- 2H delafossite silver cobalt oxide, Ni-on-Co substitution: r2SCAN with HSE06 band edges PL band width W(300 K) for electron capture by the +1 state 0.31 eV